Simulation summary

crystal; space group; case; theory; remark; result
C₉H₁₂Br₂CuN₄O₃; P1̄, triclinic; -; r2SCAN+rVV10; -; electron effective mass along a 17 m₀
ordered Ag₂CdSi₀.₅Ge₀.₅S₄; Pm, monoclinic; biaxially strained by -1% in the (001) plane; HSE06; -; "theoretical minimum direct energy gap 2.076 eV; elastic strain energy 1.206 meV per atom; ⟨σ_∥⟩ (tension positive) -0.783 GPa"
CaMnSb₂; P4/nmm, tetragonal; -; r2SCAN; -; theoretical bandgap 0.0 eV
La2Rh4NiAs3; C222; Ru substituting for Rh (site 2 of 3), 1 in 12; SevenNet-0 (machine-learned potential); -; energy of substitution 0.6 eV
BaSrAgZn; F4̄3m, cubic; -; r2SCAN; -; "nearest-neighbour bond length d(Ba–Zn) 3.46 Å; nearest-neighbour bond length d(Sr–Ag) 3.46 Å"
Zr₃RhAl₃; Cmcm, orthorhombic; -; r2SCAN; -; "absorptive part of the interband relative permittivity at 3 eV 12; absorptive part of the interband relative permittivity at 5 eV 8.9"
MgNb₂Co₂; P4/mbm, tetragonal; -; r2SCAN; -; "nearest-neighbour bond length d(Nb–Co) 2.55 Å; nearest-neighbour bond length d(Mg–Co) 2.79 Å"
amorphous gallium-selenium (19 at.% Ga and 81 at.% Se); -; -; r2SCAN+rVV10; a learned potential made the glass; "density (d) 4.430 g/cm^3; modulus of elasticity in tension 17.953 GPa; mean number of nearest neighbours 2.549; average nearest-neighbor bond length 2.401 Å; per-atom formation energy -0.220 eV/atom"
Y₂Cu₃ZnGa₄; P4̄m2, tetragonal; -; r2SCAN; -; "reflectance trough wavelength 590 nm; minimum reflectance of the dip 44 %"
Sr₂Pd₂ZnAl; Ibam, orthorhombic; -; r2SCAN; -; "electric field gradient V_zz at Al 0.59 ×10²¹ V/m²; quadrupole asymmetry parameter for aluminum 0.45; magnitude of the Al quadrupole coupling constant 2.11 MHz; highest pure quadrupole resonance frequency of aluminum 0.610 MHz"
amorphous Hf69Sr23Zr8 oxynitride with 23% N; -; -; r2SCAN with HSE06's shift; a learned potential made the glass; "theoretical optical band gap (Tauc) 3.933 eV; n(633 nm) 2.164"
Sn₃Se₂I₂; C2/m, monoclinic; -; r2SCAN+rVV10; -; ΔE_f -0.5 eV/atom
Cd₀.₆₂₅Mg₀.₃₇₅S₀.₄₃₇₅Se₀.₅₆₂₅–Hg₀.₅Zn₀.₂₅Cd₀.₂₅S₀.₁₈₇₅Se₀.₈₁₂₅ heterointerface grown on InP(001); -; -; HSE06 with spin–orbit coupling; -; "conduction band offset ΔE_c (positive if lower in Cd₀.₆₂₅Mg₀.₃₇₅S₀.₄₃₇₅Se₀.₅₆₂₅) -0.921 eV; valence band offset ΔE_v (positive if lower in Hg₀.₅Zn₀.₂₅Cd₀.₂₅S₀.₁₈₇₅Se₀.₈₁₂₅) -0.676 eV; theoretical band gap E_g of Cd₀.₆₂₅Mg₀.₃₇₅S₀.₄₃₇₅Se₀.₅₆₂₅ 2.324 eV; theoretical band gap E_g of Hg₀.₅Zn₀.₂₅Cd₀.₂₅S₀.₁₈₇₅Se₀.₈₁₂₅ 0.728 eV"
Ca4Ti3SnSi4O20; P-1; -; r2SCAN; -; "convex hull distance ΔE_hull 1 meV per atom; cohesive energy (E_coh) 6.34 eV/atom; theoretical density 3.79 g/cm^3; formation enthalpy with spin-orbit coupling -3.178 eV/atom"
Cu₃Ti₃NbO₁₂; R3̄, rhombohedral; -; r2SCAN; -; "convex hull distance ΔE_hull 53 meV per atom; cohesive energy (E_coh) 5.79 eV/atom; theoretical density 5.12 g/cm^3"
film of Rh₂O₃(100) (Pbcn) on Cu₂ZnSnS₄(100) (I4̄), coincidence cell 2; -; -; r2SCAN+rVV10 with HSE06 band edges; -; "valence band offset ΔE_v (positive if lower in Cu₂ZnSnS₄) -0.333 eV; conduction band offset ΔE_c (positive if lower in Cu₂ZnSnS₄) 0.900 eV"